Within r²SCAN+rVV10, amorphous P5Te52Se43 (remark: a learned potential made the glass; its conductivities tend to be high) is found to have a k$_{min}$(300 K) in the Cahill-Pohl model of 0.23 W/m·K, a high-T Cahill-Watson-Pohl minimum thermal conductivity of 0.24 W/m·K, a longitudinal acoustic (LA) sound velocity v$_{LA}$ of 2.14 km/s and a transverse sound velocity of 1.13 km/s. Fe$_6$RhPt (space group P4/mmm, tetragonal) was studied in DFT-r2SCAN, where its mean Bader effective charge Q$_B$ of Fe equals 0.33 e, its mean Bader effective charge Q$_B$ of Rh equals -0.76 e and its mean Bader effective charge Q$_B$ of Pt equals -1.23 e.